{"formula": "SnSe2", "sg": "R-3m", "xc": "rev-vdW-DF2", "cell volume (hexagonal axes, 9 atoms) [Å³]": 242.6, "volume per atom [Å³]": 26.95}
{"formula": "TiHfCN", "sg": "R3̄m", "xc": "MACE-MPA-0 (machine-learned potential)", "cell volume (hexagonal axes, 24 atoms) [Å³]": 266.3}